Q: What does PBE give for wurtzite gallium(III) arsenide [P6_3mc, #186]?
A: The cell volume V is 95.91 Å³, the number of formula units Z is 2 and the volume per atom is 23.98 Å³.